First-principles data

* silicon(IV) selenide [P6222]: PET-OMat-S+D3(BJ) (machine-learned potential) unit-cell volume 283.5 Å³, number of atoms in the cell 9
* lithium calcium orthosilicate [I-42m]: DFT (r2SCAN) unit-cell volume 163.5 Å³, number of atoms in the cell 16
* TiPN3 [Cc]: DFT (r2SCAN) unit-cell volume 265.4 Å³, number of formula units Z 4
* rock-salt tin monoarsenide: DFT (PBEsol) unit-cell volume 186.0 Å³, number of formula units Z 4
* AlSc2In3N6 [P3m1]: DFT (PBEsol) unit-cell volume 136.6 Å³, number of atoms in the cell 12, volume per atom 11.39 Å³
* NdCo2Cd [Pmma]: MACE-MPA-0 (machine-learned potential) unit-cell volume (8 atoms) 152.0 Å³
* Rb3KSe2 [P21/m]: r²SCAN+rVV10 unit-cell volume 437.0 Å³, number of atoms in the cell 12
* Zr2Si [I4/mcm]: DFT-LDA unit-cell volume (12 atoms) 221.0 Å³, volume per atom 18.42 Å³
* BaCuScTe3 [Cmcm]: r²SCAN+rVV10 unit-cell volume 695.5 Å³, number of atoms in the cell 24
* Ga2BAlN3As [Pm]: DFT (r2SCAN) unit-cell volume (8 atoms) 94.87 Å³
* ScCu2InO4 [C2/m]: MACE-MPA-0 (machine-learned potential) unit-cell volume (16 atoms) 220.0 Å³
* chromium(II) hydride [Fm-3m]: DFT (PBEsol) (remark: not the ground state) unit-cell volume (Z = 4) 66.29 Å³
* La2YScO6 [Amm2]: DFT (PBEsol) unit-cell volume (20 atoms) 294.9 Å³
* C [C2/m]: SCC-DFTB (tight binding) unit-cell volume (12 atoms) 72.89 Å³, volume per atom 6.074 Å³
* HfTi3O8 [P-4m2]: GFN1-xTB (tight binding) unit-cell volume 129.8 Å³, number of atoms in the cell 12
* Zn5S2SeTe2 [R3m]: DFT (r2SCAN) unit-cell volume (hexagonal axes, 30 atoms) 710.8 Å³
* ZrTiN2 [P-6m2]: DFT (PBE) unit-cell volume 43.57 Å³, number of formula units Z 1
* xenon(II) fluoride [I4/mmm]: r²SCAN+D3(BJ) unit-cell volume (6 atoms) 125.4 Å³
* tungsten mononitride [P63mc]: HISS+SOC unit-cell volume (Z = 8) 158.5 Å³, volume per atom 9.908 Å³
* Au2GaAl [P21/m]: DFT (r2SCAN) unit-cell volume (8 atoms) 140.0 Å³
* Zn3O2S [Imm2]: PET-OMAD-S (machine-learned potential) unit-cell volume 166.7 Å³, number of atoms in the cell 12
* LaHTe [P4/nmm]: r²SCAN+rVV10 unit-cell volume 134.8 Å³, number of formula units Z 2, volume per atom 22.47 Å³
* PtAu5 [Cmmm]: SevenNet-l3i5 (machine-learned potential) unit-cell volume 211.7 Å³, number of formula units Z 2
* LaY4Cu [P4/mmm]: SevenNet-0 (machine-learned potential) unit-cell volume (6 atoms) 178.3 Å³